Calculated properties

r2SCAN predicts that the lanthanum copper silicide La2CuSi3 (Fmmm) has a La 5d projected DOS at the Fermi level (states/eV per La atom) of 0.62, a La 4f projected DOS at the Fermi level (states/eV per La atom) of 0.048, a Cu 3d projected DOS at the Fermi level (states/eV per Cu atom) of 0.065 and a Si 3p projected DOS at the Fermi level (states/eV per Si atom) of 0.091. r2SCAN gives intermetallic V3Mn5 (Cmmm) a V 3d projected DOS at the Fermi level (states/eV per V atom) of 0.22 and a Mn 3d projected DOS at the Fermi level (states/eV per Mn atom) of 0.21. r2SCAN gives As4 Hf1 Ni1 Pd3 Ti1 Zr1 (Pm) a Hf 5d projected DOS at the Fermi level (states/eV per Hf atom) of 0.14, a Zr 4d projected DOS at the Fermi level (states/eV per Zr atom) of 0.14, a Ti 3d projected DOS at the Fermi level (states/eV per Ti atom) of 0.25, a Ni 3d projected DOS at the Fermi level (states/eV per Ni atom) of 0.12, a Pd 4d projected DOS at the Fermi level (states/eV per Pd atom) of 0.062 and an As 4s projected DOS at the Fermi level (states/eV per As atom) of 0.003. r²SCAN+rVV10 predicts that La8 N1 S3 Te3 (R-3m) has a La 5d projected DOS at the Fermi level (states/eV per La atom) of 0.45, a La 4f projected DOS at the Fermi level (states/eV per La atom) of 0.062, a N 2p projected DOS at the Fermi level (states/eV per N atom) of 0.013, a Te 5s projected DOS at the Fermi level (states/eV per Te atom) of 0.004, a Te 5p projected DOS at the Fermi level (states/eV per Te atom) of 0.018 and a S 3p projected DOS at the Fermi level (states/eV per S atom) of 0.023. r2SCAN predicts that ZrIrSi2 (Cmcm) has a Zr 4d projected DOS at the Fermi level (states/eV per Zr atom) of 1.03, an Ir 5d projected DOS at the Fermi level (states/eV per Ir atom) of 0.45 and a Si 3p projected DOS at the Fermi level (states/eV per Si atom) of 0.23. r²SCAN+rVV10 predicts that intermetallic LaPd2Bi2 (P21/m) has a La 5d projected DOS at the Fermi level (states/eV per La atom) of 0.56, a La 4f projected DOS at the Fermi level (states/eV per La atom) of 0.13, a Pd 4d projected DOS at the Fermi level (states/eV per Pd atom) of 0.27, a Bi 6s projected DOS at the Fermi level (states/eV per Bi atom) of 0.036 and a Bi 6p projected DOS at the Fermi level (states/eV per Bi atom) of 0.42. r2SCAN predicts that Cu3 P1 S4 (P-43m) has a Cu 3d projected DOS at the Fermi level (states/eV per Cu atom) of 0.023, a P 3p projected DOS at the Fermi level (states/eV per P atom) of 0.00 and a S 3p projected DOS at the Fermi level (states/eV per S atom) of 0.018. r2SCAN predicts that intermetallic TiPtCuAu (I-4m2) has a Ti 3d projected DOS at the Fermi level (states/eV per Ti atom) of 0.89, a Pt 5d projected DOS at the Fermi level (states/eV per Pt atom) of 0.21, a Cu 3d projected DOS at the Fermi level (states/eV per Cu atom) of 0.053 and an Au 5d projected DOS at the Fermi level (states/eV per Au atom) of 0.16.